Calculated properties

| Formula | Symmetry | Theory | Distance to the next valence band of its spin [eV] |
|---|---|---|---|
| PdMnBi2O6 | R3 | r2SCAN+U | 0.08 |